- Ag16Zn8SbSi7O32 (space group P1): r2SCANh conventional cell volume 845.4 Å³, number of atoms in the cell 64
- cubic intermetallic W3Co (space group Pm-3n): PBEsol volume of the conventional unit cell (Z = 2) 115.4 Å³
- NaLi3Pt2Bi2 (space group Amm2): r2SCAN volume of the conventional unit cell (32 atoms) 580.5 Å³
- Zr3SSe4Te (space group P3m1): PBE+D3(BJ) unit cell volume (Z = 1) 220.8 Å³
- trigonal lead cadmium zinc selenide PbCd2ZnSe4 (space group P3m1): PBE unit cell volume (Z = 1) 243.2 Å³
- monoclinic Na2GeO2 (space group C2/c): MACE-MPA-0 (machine-learned potential) unit cell volume 342.7 Å³, number of formula units Z 4, volume per atom 17.14 Å³
- monoclinic scandium selenide Sc5Se7 (space group C2/m): r2SCAN volume of the unit cell 533.3 Å³, number of atoms in the cell 24, volume per atom 22.22 Å³
- trigonal SbPbBiO6 (space group P312): MACE-MPA-0 (machine-learned potential) cell volume V (9 atoms) 144.8 Å³, volume per atom 16.09 Å³
- monoclinic scandium gallium aluminum oxide ScGa2AlO6 (space group C2/c): HSE06 cell volume (Z = 4) 429.8 Å³
- trigonal Mo2SSe3 (space group P3m1): r2SCAN+D3(BJ) cell volume (6 atoms) 118.6 Å³
- cubic strontium aluminum oxide Sr6Al2O (space group Fm-3m): WC cell volume V 1153 Å³, number of formula units Z 4
- tetragonal intermetallic La3AuZn2 (space group P4/mmm): PET-OMAD-S (machine-learned potential) (remark: doubtful: it relaxed to a cell whose proportions differ from the given one's by over 8%) unit cell volume 150.5 Å³, number of formula units Z 1
- Mg4ZnSe5 (space group R-3m): r2SCAN+D4 cell volume (hexagonal axes) 595.4 Å³, number of formula units Z 3
- monoclinic Cs3Bi3Te2SSe3 (space group Cm): PET-OMat-S (machine-learned potential) cell volume (24 atoms) 884.5 Å³
- monoclinic intermetallic NbMoW5 (space group Cm): r2SCAN conventional cell volume (14 atoms) 226.3 Å³
- trigonal Sr2EuMgSi2O8 (space group P-3): r2SCAN cell volume V (42 atoms) 534.2 Å³
- cubic barium iron tantalate (space group Fm-3m): r2SCAN+U cell volume 535.2 Å³, number of atoms in the cell 40, volume per atom 13.38 Å³
- La4Pt3 (space group R-3c): r2SCAN unit-cell volume (hexagonal axes, 42 atoms) 1171 Å³
- MnNiP2O8 (space group P21/m): PBE+U unit cell volume 269.3 Å³, number of formula units Z 2
- trigonal LaYCN2O2 (space group P3m1): HSE06 unit cell volume 106.5 Å³, number of formula units Z 1
- orthorhombic magnesium zirconium titanium oxide MgZrTiO5 (space group Amm2): PBEsol unit cell volume 395.6 Å³, number of atoms in the cell 32, volume per atom 12.36 Å³
- TiVCN (space group P4/mmm): GFN1-xTB (tight binding) volume of the unit cell 35.23 Å³, number of atoms in the cell 4, volume per atom 8.807 Å³
- tetragonal lutetium indium oxide Lu5In3O (space group I4/mcm): r2SCAN unit cell volume (36 atoms) 865.1 Å³
- monoclinic intermetallic Ta5Pt (space group C2/m): r2SCAN cell volume V (12 atoms) 209.4 Å³
- cubic manganese telluride Mn5Te8 (space group F-43m): r2SCAN unit cell volume 1475 Å³, number of atoms in the cell 52
- trigonal SrSiTeO6 (space group P312): r2SCAN+rVV10 cell volume (9 atoms) 114.3 Å³
- orthorhombic francium palladium oxide FrPdO2 (space group Cmcm): r2SCAN volume of the conventional unit cell 404.4 Å³, number of atoms in the cell 16
- monoclinic Y6Co3Pd2AuC3 (space group C2/m): r2SCAN conventional cell volume 532.8 Å³, number of formula units Z 2
- monoclinic copper indium fluoride Cu2InF6 (space group C2/m): r2SCAN cell volume V (18 atoms) 230.4 Å³
- monoclinic ethenetetracarbonitrile (space group P2_1/c): r2SCAN+D3(BJ) volume of the unit cell 296.5 Å³, number of formula units Z 2
- Ti2HfCN2 (space group Immm): PBEsol unit cell volume 123.4 Å³, number of formula units Z 2
- MgPd3 (space group P63/mmc): r2SCAN+rVV10 unit cell volume 120.5 Å³, number of formula units Z 2